Tb3Cu3Sb4 (space group I-43d), V on Cu's site, in the growth that favours it most / r²SCAN with HSE06 band edges (remark: further charges may be stable) / energy of defect formation with the Fermi level at the gap centre: 2.19 eV
brannerite-type CuV₂O₆ (space group C2/m) / r²SCAN+U / copper 3d occupation number per atom: 9.1 / Cu 3d-band center vs. VBM (occupied states): -3.23 eV / vanadium 3d occupation number per atom: 2.9 / V 3d-band center vs. VBM (occupied states): -3.38 eV / oxygen 2p occupation number per atom: 4.8 / O 2p-band center vs. VBM (occupied states): -2.55 eV